{"formula": "Ba2ZnN2 (001) covered by TiN (100), fit 2", "xc": "r2SCAN+rVV10", "remark": "this method failed a lab check: work of separation", "work per unit area to separate the interface into two free surfaces [J m⁻²]": 0.893}
{"formula": "Ti2N (110) covered by α-W (110)", "xc": "r2SCAN+rVV10", "work per unit area to separate the interface into two free surfaces [J m⁻²]": 4.19, "minimum distance across the interface d_min [angstrom]": 2.45, "ΔΦ (W relative to Ti2N) [eV]": 1.56}